DFT results

| crystal | symmetry | system | functional | remark | result |
|---|---|---|---|---|---|
| tetragonal BaSrLa2Co4O10 | No. 139 | - | PBEsol+DMFT | - | highest long-lived on-site d-electron moment in the paramagnetic (PM) phase 2.965 Bohr magnetons; largest instantaneous d-shell magnetic moment 3.048 Bohr magnetons |
| tetragonal lanthanum copper oxyselenide (LaCuOSe) | No. 129 | H in an interstitial position | r2SCAN with HSE06 band edges | further charges may be stable | charge-state transition level (+1/-1) referenced to the VBM 1.20 eV; charge-state transition level (+1/-1) under the CBM 1.52 eV |